[r2SCAN+rVV10] TlSc₃N₂ (P6₃/mmc): unit cell volume (Z = 2) = 181.0 Å³, volume per atom = 15.08 Å³
[r2SCAN meta-GGA] Cd₃BeS₈ (R3): unit-cell volume (hexagonal axes, 36 atoms) = 730.4 Å³
[r2SCAN meta-GGA] Ba₇Zr(BO₃)₆ (R-3): unit cell volume (hexagonal axes, Z = 3) = 1452 Å³, volume per atom = 15.12 Å³
[DFT (PBEsol)] TaNi7 (I4/mmm): conventional cell volume (Z = 2) = 178.0 Å³
[r2SCAN+D4] As₃PO₂S₄ (P2₁/m): unit cell volume = 454.2 Å³, number of atoms in the cell = 20
[r2SCAN meta-GGA] Ba₂Ru₂P₂N (C2/m): conventional cell volume = 287.0 Å³, number of formula units Z = 2, volume per atom = 20.50 Å³
[revPBE] beta-gallium sesquioxide: cell volume V (Z = 4) = 223.8 Å³
[r2SCAN meta-GGA] Nb₆InSi (Pmna): conventional cell volume (16 atoms) = 283.2 Å³
[DFT-LDA] Mg₄SnSeTe₄ (R3m): unit-cell volume (hexagonal axes) = 774.6 Å³, number of atoms in the cell = 30, volume per atom = 25.82 Å³
[PET-OMAD-S (machine-learned potential)] monoclinic aluminum orthoniobate: unit-cell volume = 282.5 Å³, number of atoms in the cell = 24
[PET-OMat-S (machine-learned potential)] Mo₃WCo₂Ni₈Cu₂ (I4/mmm): conventional cell volume = 385.4 Å³, number of atoms in the cell = 32
[HSE06 hybrid DFT] Ca₃Ga₂Ge₂SiO₁₂ (I4₁/acd): cell volume = 1787 Å³, number of atoms in the cell = 160
[r2SCAN+U] Li₃Ni₄Al₃O₁₀ (Pm): cell volume V (Z = 2) = 346.8 Å³
[r2SCAN meta-GGA] YZr4N6 (Cmcm): volume of the conventional unit cell = 561.4 Å³, number of formula units Z = 4
[r2SCAN+rVV10] SrLaO₂(O₂) (Cm): volume of the conventional unit cell = 195.2 Å³, number of atoms in the cell = 12
[HSE06 hybrid DFT] Li₃YAs₂ (C2/m): volume of the unit cell (Z = 2) = 208.0 Å³, volume per atom = 17.34 Å³
[r2SCAN meta-GGA] Zr2OsPtSb2 (P21/m): unit cell volume = 234.6 Å³, number of atoms in the cell = 12
[r2SCAN+U] HfV₃O₉ (P2₁/c): conventional cell volume = 714.0 Å³, number of atoms in the cell = 52
[GFN1-xTB (tight binding)] GeSi₂ (P3m1): conventional cell volume = 273.0 Å³, number of formula units Z = 4
[r2SCAN+D4] antimony telluride iodide (SbTeI) (C2/m): unit cell volume (Z = 4) = 435.2 Å³
[MS-PBEl] B11 TiAu (P4/nmm): conventional cell volume (Z = 2) = 66.76 Å³
[r2SCAN+rVV10] BaMgTe₂ (R-3m): unit cell volume (hexagonal axes, Z = 3) = 406.8 Å³, volume per atom = 33.90 Å³
[PET-OMat-S (machine-learned potential)] Zr2PtAl3 (Cmmm): cell volume V (12 atoms) = 212.7 Å³
[r2SCAN meta-GGA] La4Ni2Al5 (P2/m): cell volume V (11 atoms) = 261.2 Å³
[r2SCAN meta-GGA] PbZn₄S₅ (I4/mmm): volume of the unit cell = 372.3 Å³, number of formula units Z = 2, volume per atom = 18.62 Å³
[r2SCAN+rVV10] Au₃Sn (Pm-3m): cell volume V = 74.72 Å³, number of atoms in the cell = 4, volume per atom = 18.68 Å³
[r2SCAN-L] CdHg₃Se₃Te (Amm2): volume of the unit cell (16 atoms) = 505.5 Å³
[HSE06 hybrid DFT] trinickel nitride (Ni₃N) (P6₃22): unit cell volume = 76.54 Å³, number of atoms in the cell = 8
[DFT (PBEsol)] HfZr₂SnS₈ (I-4): volume of the conventional unit cell (24 atoms) = 486.6 Å³, volume per atom = 20.28 Å³
[r2SCAN meta-GGA] Zr5Ru (Cmmm): volume of the unit cell (Z = 2) = 255.6 Å³, volume per atom = 21.30 Å³
[PET-OMAD-S (machine-learned potential)] TiO2 (P3221): volume of the conventional unit cell = 176.4 Å³, number of atoms in the cell = 9
[MACE-MPA-0 (machine-learned potential)] MnAu5Ni6 (Pmm2): cell volume V = 172.0 Å³, number of atoms in the cell = 12